Simulation summary

r²SCAN run on InTaO3 (space group C2/m) finished: highest polar LO phonon frequency = 918 cm-1
r²SCAN run on MoSm2O6 (space group C2/c), at T = 600 K finished: frequency at 50% cumulative lattice thermal conductivity for 100 nm grains = 56 cm-1, frequency at 90% cumulative lattice thermal conductivity for 100 nm grains = 319 cm-1
r2SCAN+rVV10 run on Sn3P2Se6 (space group P-3) (remark: has imaginary modes; without LO-TO splitting) finished: maximum zone-center phonon frequency (no LO-TO splitting) = 368 cm-1
r²SCAN run on In2Zn2Ag (space group C2/c) finished: per-atom electron population of the occupied Ag(4d) states = 9.8, occupied Ag 4d band centre relative to E_F = -5.31 eV, per-atom electron population of the occupied Zn(3d) states = 10, occupied Zn 3d band centre relative to E_F = -7.67 eV, per-atom electron population of the occupied In(5s) states = 1.5, occupied In 5s band centre relative to E_F = -5.19 eV
HSE06 run on BiIn3Au4Sr2 (space group P-4m2) finished: calculated bandgap = 0.00 eV
r2SCAN+U run on RaCuOsO5 (space group C2/c) finished: Bader partial charge averaged over Ra sites = 1.70 e, Bader partial charge averaged over Cu sites = 0.90 e, Bader partial charge averaged over Os sites = 2.68 e, Bader partial charge averaged over O sites = -1.06 e
PBEsol run on Zn4Ta2N (space group P-6) finished: calculated bandgap = 0.00 eV
r2SCAN shifted to the HSE06 gap with spin–orbit coupling run on YbCaI4 (space group P2/m) finished: n(0) = 1.92, high-frequency relative permittivity = 3.68, 589 nm refractive index = 2.01, optical birefringence (λ → ∞) = 0.077, optical birefringence at 589 nm = 0.139, lowest photon energy with direct absorption coefficient α_dir ≥ 1 μm⁻¹ = 2.52 eV
r2SCAN with spin–orbit coupling run on SbAsTe3 (space group C2/m) (remark: The undoped crystal's own electrons and holes change the coefficient by 10 μV/K or more up to 10¹⁸ per cm³ at 300 K, up to 10¹⁹ at 600 K and up to 10²⁰ at 900 K, and the second set's often at heavier doping and lower temperature too. Those values, of which some even have their sign reversed, hang on the gap, and on giving electrons and holes the same relaxation time. r2SCAN usually makes a gap too narrow. HSE06 gives these bands a gap of 0.35 eV) finished: undoped thermopower at 300 K with ∇T along the direction of best electrical conduction = -187 μV/K, undoped thermopower at 600 K with ∇T along the direction of best electrical conduction = -186 μV/K, undoped thermopower at 900 K with ∇T along the direction of best electrical conduction = -138 μV/K, thermoelectric power of the undoped crystal along its second-best conducting axis at 300 K = 342 μV/K, thermoelectric power of the undoped crystal along its second-best conducting axis at 600 K = 64 μV/K, thermoelectric power of the undoped crystal along its second-best conducting axis at 900 K = -51 μV/K
r²SCAN run on CsCu5S3 (space group Pmma) finished: incompressibility = 41 GPa
PBEsol run on AlTa2(101) surface (space group I4/mcm), 17.8 Å slab finished: surface energy γ = 2.57 J m⁻²
r2SCAN with HSE06 band edges run on Hf2ON2 (space group I4/mmm), Nb on Hf's site (remark: further charges may be stable) finished: number of unpaired electrons in the +1 charge state = 0.00, number of unpaired electrons in the 0 charge state = 1